{"compound": "θ-Ni2Si", "space_group": "P63/mmc", "method": "PBE", "unit cell volume (Z = 2) [Å³]": 66.12}
{"compound": "Na2CuPS4", "space_group": "I-4, No. 82", "method": "LDA", "remark": "doubtful: it relaxed to a cell whose proportions differ from the given one's by over 8%", "unit cell volume (16 atoms) [Å³]": 312.3, "volume per atom [Å³]": 19.52}
{"compound": "MoTe2O7", "space_group": "P21/c", "method": "r2SCAN", "unit cell volume [Å³]": 600.0, "number of atoms in the cell": 40}
{"compound": "MoMnAl", "space_group": "I4mm", "method": "PBEsol", "unit cell volume [Å³]": 79.12, "number of atoms in the cell": 6, "volume per atom [Å³]": 13.19}
{"compound": "CdPd5As", "space_group": "P4/mmm", "method": "HSE06", "unit cell volume (Z = 1) [Å³]": 112.7}
{"compound": "lithium copper hafnium bromide LiCuHfBr6", "space_group": "R3, No. 146", "method": "PET-OMat-S+D3(BJ) (machine-learned potential)", "unit cell volume (hexagonal axes) [Å³]": 708.5, "number of formula units Z": 3}
{"compound": "alpha-Zn3(PO4)2", "space_group": "C2/c", "method": "r2SCAN", "unit cell volume (52 atoms) [Å³]": 668.7}
{"compound": "antiperovskite Mn3PtN", "method": "r2SCAN", "remark": "not the ground state", "unit cell volume (5 atoms) [Å³]": 62.87}
{"compound": "manganese gold silicide Mn5Au4Si6", "space_group": "Immm, No. 71", "method": "PBE", "unit cell volume (30 atoms) [Å³]": 440.4}
{"compound": "strontium lead titanium oxide Sr3PbTi2O9", "space_group": "P4/mmm, No. 123", "method": "PBE+U", "unit cell volume [Å³]": 204.4, "number of formula units Z": 1}
{"compound": "HfOTe", "space_group": "P4/nmm, No. 129", "method": "SevenNet-0 (machine-learned potential)", "unit cell volume (6 atoms) [Å³]": 116.2, "volume per atom [Å³]": 19.37}
{"compound": "calcium peroxide", "space_group": "I4_1/amd, No. 141", "method": "PET-MAD-S 1.6 (machine-learned potential)", "unit cell volume (12 atoms) [Å³]": 204.7}
{"compound": "LaVO4", "space_group": "P21/c", "method": "BEEF-vdW", "unit cell volume [Å³]": 346.6, "number of formula units Z": 4}
{"compound": "ZrF2", "space_group": "R3m", "method": "r2SCAN+D3(BJ)", "unit cell volume (hexagonal axes, 9 atoms) [Å³]": 123.2}
{"compound": "lithium zinc gold chloride LiZnAuCl4", "space_group": "P2, No. 3", "method": "r2SCAN+rVV10", "unit cell volume [Å³]": 167.4, "number of atoms in the cell": 7}
{"compound": "Ba2SbO6", "space_group": "Fm-3m, No. 225", "method": "r2SCAN", "unit cell volume (Z = 4) [Å³]": 586.8}
{"compound": "CoNi3", "space_group": "R-3m", "method": "EAM (force field)", "unit cell volume (hexagonal axes, 12 atoms) [Å³]": 132.9, "volume per atom [Å³]": 11.08}
{"compound": "thallium tin arsenide TlSnAs", "space_group": "P3m1, No. 156", "method": "r2SCAN", "unit cell volume (3 atoms) [Å³]": 86.55, "volume per atom [Å³]": 28.85}
{"compound": "zeta-niobia", "method": "MACE-MPA-0+D3(BJ) (machine-learned potential)", "unit cell volume (28 atoms) [Å³]": 348.8}
{"compound": "molybdic oxide", "space_group": "R-3c, No. 167", "method": "r2SCAN", "unit cell volume (hexagonal axes, 24 atoms) [Å³]": 305.5, "volume per atom [Å³]": 12.73}
{"compound": "lanthanum hafnium oxide La4Hf3O12", "space_group": "R-3, No. 148", "method": "MACE-MPA-0 (machine-learned potential)", "unit cell volume (hexagonal axes, Z = 3) [Å³]": 785.5}
{"compound": "cadmium arsenide CdAs4", "space_group": "P2_1/c, No. 14", "method": "PBEsol", "unit cell volume [Å³]": 239.3, "number of formula units Z": 2}
{"compound": "copper vanadium selenide CuVSe2", "space_group": "I-42d, No. 122", "method": "r2SCAN+rVV10", "unit cell volume [Å³]": 346.6, "number of formula units Z": 4, "volume per atom [Å³]": 21.66}
{"compound": "Sr4P6N12S", "space_group": "I-43m, No. 217", "method": "r2SCAN", "unit cell volume [Å³]": 691.8, "number of atoms in the cell": 46}
{"compound": "rubidium molybdenum nitride Rb4Mo14N21", "space_group": "P-6, No. 174", "method": "r2SCAN", "unit cell volume [Å³]": 500.8, "number of atoms in the cell": 39, "volume per atom [Å³]": 12.84}
{"compound": "intermetallic Co3Pd4Sn4", "space_group": "P3m1, No. 156", "method": "SevenNet-0 (machine-learned potential)", "unit cell volume (Z = 1) [Å³]": 183.3}
{"compound": "lead tin telluride Pb3SnTe4", "space_group": "C2/m, No. 12", "method": "LAK", "unit cell volume (Z = 2) [Å³]": 590.1, "volume per atom [Å³]": 36.88}
{"compound": "titanium chromium nitride TiCrN", "space_group": "P4/nmm, No. 129", "method": "r2SCAN", "unit cell volume [Å³]": 61.68, "number of atoms in the cell": 6, "volume per atom [Å³]": 10.28}
{"compound": "Sb2Ga2PAs3", "space_group": "R3m, No. 160", "method": "PBEsol", "unit cell volume (hexagonal axes) [Å³]": 630.0, "number of formula units Z": 3}
{"compound": "ordered Zn0.5Mg0.5Se", "space_group": "P1, No. 1", "method": "PET-OMAD-S (machine-learned potential)", "unit cell volume [Å³]": 387.9, "number of atoms in the cell": 16, "volume per atom [Å³]": 24.24}
{"compound": "Sr2MoO5", "space_group": "Pna21", "method": "r2SCAN", "unit cell volume (Z = 4) [Å³]": 441.9, "volume per atom [Å³]": 13.81}
{"compound": "InBN2", "space_group": "P-4m2, No. 115", "method": "PBE", "unit cell volume [Å³]": 40.58, "number of atoms in the cell": 4}